DFT results

We ran GGA-PBEsol on ZnPd2Ca2 in Immm, no. 71 and found that its compression modulus is 71 GPa.

We ran r2SCAN+SOC on AlInRh4Fe2 in P4/mmm, no. 123 and found that its magnetocrystalline anisotropy energy per unit volume is -0.46 MJ/m³, its MAE is -0.16 meV per magnetic atom and its magnetization due to electron spin is 0.92 T.